DFT results

r2SCAN with spin-orbit coupling, by independent particles and with the shift to HSE06's gap, where absorption reaches 1 per μm predicts that empressite (AgTe) (gap: HSE06, wavelength: 589, thickness: 30) has a threshold energy hν for an absorption coefficient of 1 per μm including the spin-orbit interaction of 0.79 eV.